Simulation summary

P2 Pd8 Zn3 (space group Cmmm) by DFT-r2SCAN -> average QTAIM atomic volume of Pd 17.0 Å³, average QTAIM atomic volume of Zn 11.7 Å³, average QTAIM atomic volume of P 12.8 Å³
Ge1 V3 (space group P4/mmm) by DFT-r2SCAN -> average QTAIM atomic volume of V 11.9 Å³, average QTAIM atomic volume of Ge 18.1 Å³
Au2 Ga8 Pd3 (space group Cmmm) by DFT-r2SCAN -> average QTAIM atomic volume of Pd 18.4 Å³, average QTAIM atomic volume of Au 23.6 Å³, average QTAIM atomic volume of Ga 15.3 Å³
Al2 Te2 Y7 (space group Imm2) by DFT-r2SCAN -> average QTAIM atomic volume of Y 21.4 Å³, average QTAIM atomic volume of Al 41.0 Å³, average QTAIM atomic volume of Te 42.1 Å³
As2 Er1 Ni4 (space group P42/mnm) by DFT-r2SCAN -> average QTAIM atomic volume of Er 14.4 Å³, average QTAIM atomic volume of Ni 11.8 Å³, average QTAIM atomic volume of As 17.1 Å³
Bi2 O6 Sr1 (space group P63/mcm) by DFT-r2SCAN -> average QTAIM atomic volume of Sr 18.9 Å³, average QTAIM atomic volume of Bi 12.8 Å³, average QTAIM atomic volume of O 16.9 Å³
B4 Fe2 Mo1 (space group Immm) by DFT-r2SCAN -> average QTAIM atomic volume of Mo 11.0 Å³, average QTAIM atomic volume of Fe 9.1 Å³, average QTAIM atomic volume of B 7.3 Å³
Bi3 Sr1 (space group C2/m) by r2SCAN+rVV10 -> average QTAIM atomic volume of Sr 21.6 Å³, average QTAIM atomic volume of Bi 39.0 Å³
Ti2Ta3W (space group P-1) by DFT-r2SCAN -> average QTAIM atomic volume of Ti 11.2 Å³, average QTAIM atomic volume of Ta 19.7 Å³, average QTAIM atomic volume of W 22.4 Å³
ordered SrMg2.5Zn2.5 (space group Pmmm) by DFT-r2SCAN -> average QTAIM atomic volume of Sr 21.8 Å³, average QTAIM atomic volume of Mg 11.2 Å³, average QTAIM atomic volume of Zn 33.3 Å³
Cu1 Sn7 Zr10 (space group P-31m) by DFT-r2SCAN -> average QTAIM atomic volume of Zr 17.0 Å³, average QTAIM atomic volume of Cu 18.5 Å³, average QTAIM atomic volume of Sn 28.9 Å³
(NH3)2·H2O (space group P21/c) by r2SCAN+rVV10 -> average QTAIM atomic volume of N 18.8 Å³, average QTAIM atomic volume of H 3.2 Å³, average QTAIM atomic volume of O 18.4 Å³